Computed values

| Compound | Space group | Theory | Result |
|---|---|---|---|
| NaGdTiMoO6 | P21 | r²SCAN+U | lowest optical vibration at Γ 80 cm⁻¹ |
| KTiO(NO3)3 | P21 | r²SCAN+rVV10 | lowest optical vibration at Γ 40 cm⁻¹; highest vibration at Γ, with the longitudinal shift 1635 cm⁻¹ |